Compound; Space group; Theory; Result
orthorhombic NaIn₂F₇; No. 65; r²SCAN; "volume of the unit cell (20 atoms) 292.2 Å³; volume per atom 14.61 Å³"
trigonal Cu₄In₃GaO₈; No. 164; MACE-MPA-0 (machine-learned potential); "volume of the unit cell 218.3 Å³; number of formula units Z 1"
rhombohedral Ca₂MgAl₃; No. 166; HSE; "unit-cell volume (hexagonal axes) 412.3 Å³; number of formula units Z 3"
triclinic C₂H₈ClN₅O; No. 2; HSE06+D3(BJ); "unit cell volume 329.1 Å³; number of atoms in the cell 34"
orthorhombic PdCuSn; No. 62; r²SCAN; "volume of the unit cell 192.7 Å³; number of atoms in the cell 12"
tetragonal Tl₂Ag₂HfSe₄; No. 132; r2SCAN+rVV10; unit cell volume (Z = 2) 504.5 Å³
LiCaZr2Pt12; I4/mmm; PET-OMat-S (machine-learned potential); cell volume V (32 atoms) 520.0 Å³
monoclinic TiSi₃O₈; No. 12; GGA-PBEsol; "unit cell volume 202.9 Å³; number of atoms in the cell 24"
monoclinic Bi₂AsS₂; No. 12; r2SCAN+rVV10; "cell volume 514.4 Å³; number of atoms in the cell 20; volume per atom 25.72 Å³"
monoclinic As₂TeSeS; No. 14; r2SCAN+rVV10; volume of the unit cell (Z = 4) 541.4 Å³
antiperovskite Sr3PbO; Pm-3m; DFT-LDA; volume of the unit cell (Z = 1) 128.4 Å³
monoclinic BiIn₇Sb₂Te₆; No. 5; HSE; "volume of the unit cell 1165 Å³; number of atoms in the cell 32"
antiperovskite La₃AlN; -; SCAN; "unit cell volume (5 atoms) 131.4 Å³; volume per atom 26.28 Å³"
tetragonal HfMn₂Al₅; No. 139; SevenNet-0 (machine-learned potential); "volume of the conventional unit cell (Z = 2) 242.5 Å³; volume per atom 15.16 Å³"
rock-salt BaSe; No. 225; rSCAN; "unit-cell volume 295.3 Å³; number of atoms in the cell 8; volume per atom 36.92 Å³"
orthorhombic LaPt₂Au₃; No. 44; r²SCAN; "unit cell volume 233.0 Å³; number of atoms in the cell 12"
monoclinic Fe₂AsI₈; No. 8; r2SCAN+U+rVV10; "conventional cell volume (Z = 2) 843.0 Å³; volume per atom 38.32 Å³"
triclinic CuNiZn₂S₈; No. 2; PET-OMat-S (machine-learned potential); "cell volume V 201.8 Å³; number of atoms in the cell 12"
TiTaRu2; P4/mmm; DFT-LDA; conventional cell volume (4 atoms) 58.00 Å³
CuAu-ordered InGaSb₂; -; DFT-LDA; "cell volume 121.3 Å³; number of formula units Z 1; volume per atom 30.34 Å³"
Ag5ZnP; P4/mmm; BEEF-vdW; "conventional cell volume 130.5 Å³; number of atoms in the cell 7"
monoclinic GeSi₂O₆; No. 5; vdW-DF-cx; "unit cell volume 220.1 Å³; number of atoms in the cell 18"
elpasolite K₂NaScF₆; -; r2SCAN0; "volume of the unit cell 593.2 Å³; number of atoms in the cell 40"
orthorhombic HfReOs; No. 74; r²SCAN; "volume of the conventional unit cell (12 atoms) 201.8 Å³; volume per atom 16.82 Å³"
β-HgS; -; AM05; "conventional cell volume 205.9 Å³; number of formula units Z 4"
trigonal Na₂Li₂SeS₃; No. 156; GGA-PBE; "unit-cell volume 164.1 Å³; number of formula units Z 1"
monoclinic Zr₆MoAg; No. 12; PET-OMat-S (machine-learned potential); volume of the conventional unit cell (Z = 2) 340.1 Å³
Tb2SF4; R-3m; GGA-PBE; conventional cell volume (hexagonal axes, Z = 3) 298.0 Å³
tetragonal SrPd₂AsP; No. 107; r²SCAN; unit cell volume (10 atoms) 187.4 Å³
rhombohedral Ba₂PI; No. 166; GGA-PBEsol; "unit cell volume (hexagonal axes) 464.9 Å³; number of atoms in the cell 12"
orthorhombic Mg₅SeS₂Te₂; No. 44; GGA-PBEsol; "volume of the conventional unit cell 542.6 Å³; number of formula units Z 2; volume per atom 27.13 Å³"
trigonal AlSbO₄; No. 152; GGA-PBEsol; unit cell volume (Z = 3) 276.1 Å³